Simulation summary

When the (001) face of Ca3N3Ta (Cmcm) (slab thickness = 12.7 Å) is calculated with rSCAN, the surface EA is 2.88 eV.
When the (210) face of CaO6SrTi2 (Pmc2_1) (O termination above O and O, from the bulk band edges) is calculated with r2SCAN, the surface EA is 4.01 eV.
We ran r2SCAN on the (100) surface of Cs2Na3TlO4 (P21/c) (ending in Na over Na and 2 Cs, from the bulk band edges) and found that its surface EA is 1.32 eV.
We ran HSE06 on the (111) face of antifluorite potassium telluride (K termination above Te, from the bulk band edges) and found that its surface EA is 1.04 eV.
We ran r2SCAN+U on the (110) face of MnO4Sc2 (Fd-3m) (half a layer of O termination above half a layer of Sc, half a layer of O and MnScO2, from the bulk band edges) and found that its surface EA is 2.25 eV.
When the (010) face of Ga2O4Sn (Ama2) (Sn termination above 2 O, from the bulk band edges) is calculated with r2SCAN, the surface EA is 2.42 eV.
When the (0001) face of Al2Mg2Se5 (P-3m1) (Se termination above Al, from the bulk band edges) is calculated with HSE06, the surface EA is 3.28 eV.
When the (10-11) face of F6MnPt (R-3) (half a layer of Mn termination above F, from the bulk band edges) is calculated with HSE06, the surface EA is 5.29 eV.
We ran HSE06 on a (001) slab of CrEuO3 (about 8 Å thick, with sulfur in place of the outermost oxygen) and found that its EA is 6.38 eV.
When the (11-20) face of La6O12W (R-3) (La termination above O, from the bulk band edges) is calculated with HSE06, the surface EA is -0.08 eV.
When a (110) slab of strontium hexafluorotitanate (SrTiF6) (~9 Å thick, indexed on the ordered crystal's axes) is calculated with r2SCAN, the EA is 4.80 eV.
When the (013) face of Ba4SSe2Te (Imma) (half a layer of Ba termination above Se3S, from the bulk band edges) is calculated with HSE06, the surface EA is 1.46 eV.
We ran HSE06 on the (0001) surface of Bi4In2S9 (P-3c1) (ending in In over 3 S, from the bulk band edges) and found that its surface EA is 5.34 eV.
We ran r2SCAN on the (10-10) face of Ge3La4S12 (R3c) (Ge termination above LaS, from the bulk band edges) and found that its surface EA is 3.10 eV.
When the (100) face of BaCu2O4Sr (Amm2) (SrCuO2 termination above BaCuO2, from the bulk band edges) is calculated with HSE06, the surface EA is 1.57 eV.
When the (101) surface of Ag2Cu2O3 (I41/amd) (ending in 2 O over AgCu3, from the bulk band edges) is calculated with HSE06, the surface EA is 4.17 eV.
We ran r2SCAN on the (010) face of orthorhombic perovskite calcium hafnium sulfide (CaS termination above S, from the bulk band edges) and found that its surface EA is 3.08 eV.
When the (110) face of AlCu2InTe4 (I-4) (CuInTe2 termination above Te, from the bulk band edges) is calculated with r2SCAN+rVV10, the surface EA is 3.89 eV.
We ran HSE06 on the (100) surface of cubic SrTiO3 (Pm-3m) (ending in SrO over TiO2, from the bulk band edges) and found that its surface EA is 1.01 eV. Experimentally, SrTiO3 (Pm-3m) has a surface electron affinity of 3.9 eV.
When the (110) face of manganese orthosilicate (Mn2SiO4) (Pnma) (2 O termination above SiO, from the bulk band edges) is calculated with r2SCAN+U, the surface EA is 3.59 eV.
We ran r2SCAN+rVV10 on the (113) surface of α-HgI2 (P42/nmc) (ending in I over Hg, from the bulk band edges) and found that its surface EA is 4.94 eV.
We ran HSE06 on the (001) face of Cu2MgSe3SiTe (Cm) (half a layer of Cu termination above TeSe, from the bulk band edges) and found that its surface EA is 3.43 eV.
We ran HSE06 on the (001) face of O2S3Sb2Sr2 (C2/m) (half a layer of S termination above Sb, from the bulk band edges) and found that its surface EA is 3.74 eV.
We ran HSE06 on the (10-11) face of GeNa2O6Te (P-31c) (O termination above Na, from the bulk band edges) and found that its surface EA is 3.16 eV.
When the (001) face of triclinic rubidium niobate (half a layer of Rb termination above Rb and O, from the bulk band edges) is calculated with r2SCAN, the surface EA is 0.43 eV.
When the (100) face of ordered AgCl0.5Br0.5 (Fmm2) (slab thickness = 16.8 Å) is calculated with mTASK, the surface EA is 2.77 eV.
When the (100) face of As4Cd2Ge (Pnma) (As termination above Cd2As, from the bulk band edges) is calculated with HSE06, the surface EA is 4.32 eV.
When the (100) face of CuLaO8W2 (P-1) (O termination above O and LaO, from the bulk band edges) is calculated with HSE06, the surface EA is 2.88 eV.
We ran HSE06 on the (001) face of thortveitite-type manganese pyroarsenate (half a layer of Mn termination above 2 O, from the bulk band edges) and found that its surface EA is 3.68 eV.
We ran r2SCAN on the (311) face of Ba2BiO6Sc (Fm-3m) (half a layer of Bi termination above BaO3, from the bulk band edges) and found that its surface EA is 2.84 eV.
When the (010) face of La4LiNiO8 (Cmmm) (2 O termination above 2 La, from the bulk band edges) is calculated with r2SCAN+U, the surface EA is 2.67 eV.
We ran HSE06 on the (01-15) face of CuGdO2 (R-3m) (half a layer of GdO2 termination above Cu, from the bulk band edges) and found that its surface EA is 2.01 eV.